formula  symmetry  functional  remark  result
orthorhombic Ba5P4 (barium phosphide)  Pnma, orthorhombic  GGA-PBEsol  -  unit-cell volume (Z = 4) 1140 Å³
orthorhombic platinum silicide  -  r2SCAN+rVV10+SOC  -  unit-cell volume 119.3 Å³; number of formula units Z 4
rhombohedral Sn3H12GaN  R3m, rhombohedral  r2SCAN+D3(BJ)  -  unit-cell volume (hexagonal axes) 745.7 Å³; number of formula units Z 3
monoclinic TaVO4 (tantalum vanadium oxide)  P21/c, monoclinic  RPBE  -  unit-cell volume 137.7 Å³; number of formula units Z 2
orthorhombic Y6B (yttrium boride)  Pmma, orthorhombic  r²SCAN  -  unit-cell volume (56 atoms) 1635 Å³
rhombohedral MgCu2WO6 (magnesium copper tungsten oxide)  R3, rhombohedral  PET-OMat-S (machine-learned potential)  -  unit-cell volume (hexagonal axes) 330.4 Å³; number of atoms in the cell 30
rhombohedral BaLi4P2 (barium lithium phosphide)  R-3m, rhombohedral  r2SCAN+rVV10  -  unit-cell volume (hexagonal axes) 400.3 Å³; number of atoms in the cell 21; volume per atom 19.06 Å³
tetragonal YScH2O2  I-42d, tetragonal  r²SCAN  -  unit-cell volume 263.5 Å³; number of atoms in the cell 24; volume per atom 10.98 Å³
tetragonal Sr2ZrNbO6 (strontium zirconium niobium oxide)  P4/mmm, tetragonal  LDA  -  unit-cell volume (Z = 1) 132.6 Å³; volume per atom 13.26 Å³
monoclinic W2HfS5Te  Cm, monoclinic  r2SCAN+D3(BJ)  -  unit-cell volume (Z = 2) 375.8 Å³
tetragonal intermetallic LaHg3Al  I4mm, tetragonal  LDA  -  unit-cell volume 228.5 Å³; number of atoms in the cell 10
La2Co2RhNi  C2/m  HSE12s  doubtful: it relaxed to a cell whose proportions differ from the given one's by over 8%  unit-cell volume 233.1 Å³; number of formula units Z 2; volume per atom 19.42 Å³
orthorhombic HfTiB4 (hafnium titanium boride)  Immm, orthorhombic  BEEF-vdW  -  unit-cell volume 111.6 Å³; number of formula units Z 2
tetragonal Sn2TeS  P4/mmm, tetragonal  TPSS  -  unit-cell volume 115.4 Å³; number of formula units Z 1
orthorhombic TiNbSi4 (titanium niobium silicide)  F222, orthorhombic  r2SCAN+SOC  -  unit-cell volume (24 atoms) 342.9 Å³; volume per atom 14.29 Å³
orthorhombic ZnCd3Te2Se2  Cmm2, orthorhombic  Stillinger-Weber (force field)  -  unit-cell volume 469.3 Å³; number of formula units Z 2